Q: What does LDA give for SiSn (Cm) (-1.5% biaxial strain in the (001) plane, other dimensions held)?
A: The energy relative to the unstrained structure is 5.782 meV per atom and the average in-plane stress (σ_xx + σ_yy)/2 (tensile > 0) is -2.291 GPa.

Task: estimate the r²SCAN result for RhTi2 (I4/mmm, no. 139).
Answer: volume 15.2 Å³/atom

Task: estimate the r2SCAN+rVV10 result for the P-42_1c Pd4Se(110)/P4_2/mnm TaO2(100) interface.
Answer: work per unit area to separate the interface into two free surfaces 1.57 J/m2, minimum distance across the interface d_min 2.11 angstrom and work function of Pd4Se minus that of TaO2 0.34 eV

Q: What does r²SCAN give for the Pt8Ti (110) surface (I4/mmm, no. 139) (top layer 3 Pt, then TiPt2)?
A: The surface formation energy is 1.90 J/m2.

Task: estimate the r²SCAN result for Ru19La5P12 (P-62m, no. 189).
Answer: mean Bader basin volume V_Bader of La 18.7 Å3, mean Bader basin volume V_Bader of Ru 15.6 Å3 and mean Bader basin volume V_Bader of P 13.9 Å3

Task: estimate the r²SCAN result for Tl2SiF6 (Fm-3m, no. 225).
Answer: α_e 5.97, hole–LO-phonon Fröhlich coupling α_h 9.89 and effective longitudinal optical phonon frequency 25 meV

Task: estimate the r²SCAN result for PdSrAs (P-6m2, no. 187) (remark: doubtful: the average over energy may be far from the value at the Fermi level itself, and can even change the other way).
Answer: electronic DOS in a window of about ±0.2 eV centered on the Fermi energy 0.470 states/eV per atom

Task: estimate the HSE result for the Fe4Sr4O11 (021) surface (Cmmm, no. 65) (top layer O, then Fe4O5, from the bulk band edges).
Answer: E_vac − E_CBM 5.02 eV

Task: estimate the r²SCAN result for FeAl2Se3S (P1).
Answer: highest phonon frequency ω_max 446 cm⁻¹, highest long-wavelength LO phonon frequency ω_LO 446 cm⁻¹, phonon band center 213 cm⁻¹, Debye temperature from the first moment of the phonon density of states 408 K, max. phononic bandgap width 43 cm⁻¹ and energy of zero-point lattice vibrations 39.5 meV per atom

Q: What does r²SCAN give for Ti2Ni4AlGa (P4/mmm) (remark: doubtful: the k-mesh, or the interpolation on it, may be too coarse)?
A: The lattice constant a is 4.066 angstrom and the lattice constant c is 6.109 angstrom.

Task: estimate the HSE result for Zr3HfSTe7 (P3m1, no. 156).
Answer: calculated E_gap 0.00 eV

Task: estimate the HSE result for the (010) surface of KCuAlF6 (Pnma) (ending in half a plane of F over half a plane of AlF2, half a plane of F and KCuF2, from the bulk band edges).
Answer: E_vac − E_CBM 5.04 eV

Task: estimate the r²SCAN result for Ag3Mg2 (C2/m, no. 12).
Answer: plasma frequency ω_p 7.79 eV, r.m.s. Fermi speed 12.5 ×10⁵ m/s, ρλ 10.5 ×10⁻¹⁶ Ω m², lowest Drude plasma frequency 7.54 eV, ω_p,max 8.23 eV and product of resistivity and electron mean free path along the most favourable axis 9.73 ×10⁻¹⁶ Ω m²

Task: estimate the HSE result for In_V in MoVO5 (P4/n, no. 85) (1 in 4).
Answer: calculated HOMO-LUMO gap 1.847 eV, M_tot per cell 2 Bohr magnetons and largest local magnetic moment (spin contribution) 0.995 Bohr magnetons

Task: estimate the HSE result for NbTe4Br (C2/c).
Answer: calculated minimum vertical gap between the valence and conduction bands 1.12 eV, ρ_calc 5.74 g cm⁻³ and E_hull (compound itself excluded from the hull) 21 meV per atom

Q: What does r2SCAN+rVV10 give for C14H14F2N2NiO10S2 (P-1)?
A: The linear pressure coefficient of E_g is -95.7 meV/GPa, the calculated band gap volume deformation potential is 1.52 eV and the bulk modulus is 15.8 GPa.